Computed values

formula  space group  system  functional  remark  result
Na2Hf(BO3)2  R-3  -  DFT-r2SCAN  -  VB1–VB2 splitting 0.13 eV
RbMgScO3  Cmcm  -  DFT-r2SCAN  -  electron effective mass along c 0.89 m_e; electron mass parallel to the a-axis 0.91 m_e; me* along b 1.6 m_e
H  Pa-3  pressurized to 4 GPa  vdW-DF  -  mean atomic volume 7.3 Å³/atom
AgAs2O6  C2/m  -  DFT-r2SCAN  -  electron effective mass at 18° from [10−1] 0.97 m_e; me* along b 1.3 m_e; electron effective mass at 19° from [101] 2.5 m_e
ordered Sb2Se1.5S1.5  P2_1/m  Se 3d5/2 photoelectron line  DFT-HSE06  -  VBM-referenced binding energy (BE) 52.48 eV
CrP2O8  C2/c  T = 300 K  DFT-r2SCAN  -  50% quantile of the κL-weighted phonon frequency distribution for a 100 nm grain size 106 cm⁻¹; 90% quantile of the κL-weighted phonon frequency distribution for a 100 nm grain size 290 cm⁻¹
ordered Ga0.875Al0.125As  F-43m  -  DFT-r2SCAN  -  temperature derivative of the energy gap at 300 K -0.39 meV/K; zero-point renormalization of the band gap -69 meV; band gap renormalization at 300 K -148 meV; change in band gap from 0 to 300 K -79 meV; isotropic average of the electronic dielectric tensor 11.10
wurtzite GaN  P63mc  Bi on Ga's site  DD-RSH-CAM  further charges may be stable  zero-phonon energy for hole capture at a centre of charge +1 1.85 eV; reorganisation energy λ for hole capture by a centre of charge +1 0.64 eV; mean phonon energy of the q → q + 1 hole-capture transition with q = +1 71 meV; lower limit on the Huang–Rhys factor for hole capture by a center of charge +1 9.1; classical barrier height Eb for nonradiative h⁺ capture at q = +1 0.57 eV; photoluminescence peak energy for radiative recombination of a valence-band hole with the defect in charge state +1 1.21 eV
Ti3Nb2Rh2  I4/mmm  -  DFT-r2SCAN  -  unscreened free-electron (Drude) plasma energy 4.10 eV; minimum unscreened plasma energy over polarizations 2.28 eV; lowest volume plasmon energy Ep 11.17 eV; plasmonic figure of merit −ε′/ε″ at 633 nm 0.54; solar absorptance αs (opaque) 35 %; visible light transmission (VLT) through a 10 nm film 23 %
La2MnIr4Si3  P-4m2  -  DFT-r2SCAN  -  intraband plasma frequency 2.23 eV; vF,rms 2.49 ×10⁵ m/s; λ × ρ0 28.3 ×10⁻¹⁶ Ω m²; minimum plasma frequency 1.79 eV; maximum Drude plasma frequency 2.42 eV; ρλ product along the best axis 25.5 ×10⁻¹⁶ Ω m²
HfCo8  I4/mmm  spin-paired calculation  DFT-PBEsol  -  mean atomic volume 10.9 Å³/atom
LiNpHfS4  Imma  -  DFT-r2SCAN  -  N(EF) with SOC 0.07 per eV per atom
Fr2Se3  Cmc2_1  -  r2SCAN+rVV10 shifted to the HSE06 gap  -  real part of the refractive index for E ∥ a at 589 nm 2.95; refractive index nb at 589 nm 2.11; nc(589 nm) 2.31
Ni3Cu2Al2  C2/m  -  DFT-r2SCAN  -  resistivity–mean free path product along the worst axis 12.7 ×10⁻¹⁶ Ω m²
ordered W0.5Mo0.5Se1.5S0.5  P-6m2  -  r2SCAN+rVV10  -  S 3p electron count per atom (filled states) 4.3; centre of gravity of the occupied S 3p states with respect to the top of the valence band -4.36 eV
Ti2Pd6Cu  Fmmm  -  DFT-r2SCAN  -  density of states at the Fermi energy 0.51 per eV per atom
Cd3BeS4  I-42m  -  DFT-r2SCAN  -  hole effective mass in the ab plane 0.89 m_e; hole mass parallel to the c-axis 0.83 m_e
ScTa4Ru5  P4/mmm  -  DFT-r2SCAN  -  N(EF) with SOC 0.75 per eV per atom; cohesive energy Ec including the spin-orbit interaction 6.94 eV atom⁻¹
HfNb2Si6  C222  -  DFT-HSE06  -  density of states within about 0.2 eV of the Fermi energy 0.183 states/eV per atom
Si(100) with a SrP(10-10) overlayer  -  -  r2SCAN+rVV10  -  work of separation 2.01 J/m2; shortest distance across the interface 2.28 Å; interfacial dipole shift -2.26 eV
CsTl2Br8  C2/m  -  r2SCAN+rVV10  -  ΔEf -0.72 eV atom⁻¹
GdCr2Si2  I4/mmm  -  DFT-r2SCAN  -  nearest-neighbour Si–Si distance 2.40 Å; nearest-neighbour Cr–Si distance 2.49 Å; nearest-neighbour Gd–Si distance 3.08 Å
LiInGa2F8  P-3  -  r2SCAN shifted to the HSE06 gap  -  ordinary index no at 589 nm (E ⊥ c) 1.59; nc(589 nm) 1.58
Li2La3AmSb2O12  P1  -  DFT-r2SCAN  -  energy offset ΔE to the next same-spin valence band 0.04 eV; energy separation between the spin-up and spin-down valence-band maxima 1.74 eV
Rh2InSi  P4/mmm  -  DFT-r2SCAN  -  Im ε_inter at ħω = 0.5 eV 23; Im ε_inter at ħω = 0.75 eV 26; Im ε_inter at ħω = 1 eV 20; Im ε_inter at ħω = 1.25 eV 16; Im ε_inter at ħω = 1.5 eV 14; Im ε_inter at ħω = 2 eV 17
Mn3CrO6  R-3  -  r2SCAN+U  -  net magnetic moment μ 1.50 μB per atom
Rb3Tl3CrCl8  C2/m  -  r2SCAN with spin–orbit coupling  -  magnetocrystalline anisotropy constant 0.13 MJ/m³; magnetocrystalline anisotropy (MCA) 0.41 meV per magnetic atom; spin magnetization 0.09 T
YRhIr  Imma  -  DFT-r2SCAN  -  Im ε_inter at ħω = 0.5 eV 84; Im ε_inter at ħω = 0.75 eV 71; Im ε_inter at ħω = 1 eV 58; Im ε_inter at ħω = 1.25 eV 53; Im ε_inter at ħω = 1.5 eV 46; Im ε_inter at ħω = 2 eV 32
Ni5Cu3In4  P2/m  neutral Cu monovacancy (V_Cu) (next to 2 Cu, 4 In and 6 Ni), supercell size: 24 atoms, reference: pure elements  DFT-PBEsol  -  defect formation energy 1.02 eV
LaSb5O12  R-3m  F on O's site, site 18h at 0.12 0.88 0.13  r2SCAN with HSE06 band edges  -  E(+/−) - E_VBM 3.55 eV; E_CBM - E(+/−) 1.15 eV
ordered Ga0.5Al0.5Sb  I-42d  -  r2SCAN and r2SCAN+rVV10  -  largest linear electro-optic coefficient 3.46 pm/V; (n³r)_max 147 pm/V; highest n³r normalized by the relative permittivity in the field direction 10.9 pm/V
Zn3Ge  Pmmn  at the lattice parameters of Cu3Ge  DFT-r2SCAN  -  reflectance (589 nm) 86.39 %; n(589 nm) 2.050; 589 nm extinction coefficient 7.137; n(193 nm) 0.320; 193 nm extinction coefficient 2.317